DFT-HSE06 predicts that orthorhombic Nb₈Sn (Fmmm, no. 69) has a cell volume V (36 atoms) of 654.8 Å³ and a volume per atom of 18.19 Å³.
PET-OMAD-S (machine-learned potential) gives TiSnSe (P4/nmm) a cell volume V of 118.2 Å³ and a number of atoms in the cell of 6.
PET-MAD-S 1.6 (machine-learned potential) predicts that monoclinic Tl₅In₃C₆ (Pm, no. 6) has a cell volume V of 258.9 Å³ and a number of atoms in the cell of 14.
DFT-r2SCAN predicts that monoclinic RbBeI₃ (C2/m, no. 12) has a cell volume V of 796.3 Å³, a number of formula units Z of 4 and a volume per atom of 39.82 Å³.
PET-OMat-S (machine-learned potential) gives orthorhombic Ti₆Co₅Ir (Immm, no. 71) a cell volume V of 327.8 Å³ and a number of formula units Z of 2.
SevenNet-l3i5 (machine-learned potential) gives hexagonal Cr₄AlGeC₂ (P6̄m2, no. 187) a cell volume V of 89.19 Å³, a number of atoms in the cell of 8 and a volume per atom of 11.15 Å³.
BEEF-vdW predicts that tetragonal TaCoGe (P4/nmm, no. 129) has a cell volume V (Z = 2) of 86.05 Å³.
PET-OMat-S (machine-learned potential) predicts that TiCr3N4 (Pm-3m) has a cell volume V (Z = 1) of 71.92 Å³.